{"formula": "NaMn3Cl8", "sg": "C2/m", "xc": "r2SCAN+U+rVV10", "bulk-to-shear modulus ratio": 1.85, "longitudinal sound velocity [km s⁻¹]": 3.49, "shear sound velocity [km s⁻¹]": 1.96, "mean sound speed [km s⁻¹]": 2.18, "Debye temperature [K]": 228, "minimum lattice thermal conductivity [W/m-K]": 0.51}
{"formula": "tetragonal CaYPd5Si2", "sg": "P4/mmm, #123", "xc": "r2SCAN", "remark": "metallic, and in good metals electrons carry most of the heat", "bulk-to-shear modulus ratio": 2.64, "longitudinal sound velocity [km s⁻¹]": 4.84, "shear sound velocity [km s⁻¹]": 2.43, "mean sound speed [km s⁻¹]": 2.72, "Debye temperature [K]": 315, "minimum lattice thermal conductivity [W/m-K]": 0.81}
{"formula": "tetragonal TbBi2O4I", "sg": "P4/mmm, #123", "xc": "r2SCAN", "bulk-to-shear modulus ratio": 1.76, "longitudinal sound velocity [km s⁻¹]": 3.87, "shear sound velocity [km s⁻¹]": 2.20, "mean sound speed [km s⁻¹]": 2.44, "Debye temperature [K]": 275, "minimum lattice thermal conductivity [W/m-K]": 0.66}
{"formula": "monoclinic La4SnAs2Se", "sg": "P2/m, #10", "xc": "r2SCAN+rVV10", "remark": "metallic, and in good metals electrons carry most of the heat", "bulk-to-shear modulus ratio": 1.77, "longitudinal sound velocity [km s⁻¹]": 4.30, "shear sound velocity [km s⁻¹]": 2.44, "mean sound speed [km s⁻¹]": 2.71, "Debye temperature [K]": 258, "minimum lattice thermal conductivity [W/m-K]": 0.52}
{"formula": "monoclinic La2SiP4", "sg": "P21/m, #11", "xc": "r2SCAN", "remark": "metallic, and in good metals electrons carry most of the heat", "bulk-to-shear modulus ratio": 1.84, "longitudinal sound velocity [km s⁻¹]": 4.88, "shear sound velocity [km s⁻¹]": 2.74, "mean sound speed [km s⁻¹]": 3.05, "Debye temperature [K]": 319, "minimum lattice thermal conductivity [W/m-K]": 0.71}
{"formula": "hexagonal Sc6IrP2", "sg": "P-62m, #189", "xc": "r2SCAN", "remark": "metallic, and in good metals electrons carry most of the heat", "bulk-to-shear modulus ratio": 2.15, "longitudinal sound velocity [km s⁻¹]": 5.63, "shear sound velocity [km s⁻¹]": 3.02, "mean sound speed [km s⁻¹]": 3.37, "Debye temperature [K]": 373, "minimum lattice thermal conductivity [W/m-K]": 0.90}
{"formula": "V5O9", "sg": "P1", "xc": "r2SCAN+U", "bulk-to-shear modulus ratio": 2.06, "longitudinal sound velocity [km s⁻¹]": 8.44, "shear sound velocity [km s⁻¹]": 4.58, "mean sound speed [km s⁻¹]": 5.11, "Debye temperature [K]": 704, "minimum lattice thermal conductivity [W/m-K]": 2.1}
{"formula": "cubic Ru2AlSn", "sg": "Fm-3m, #225", "xc": "r2SCAN", "remark": "metallic, and in good metals electrons carry most of the heat", "bulk-to-shear modulus ratio": 1.94, "longitudinal sound velocity [km s⁻¹]": 6.11, "shear sound velocity [km s⁻¹]": 3.38, "mean sound speed [km s⁻¹]": 3.76, "Debye temperature [K]": 456, "minimum lattice thermal conductivity [W/m-K]": 1.2}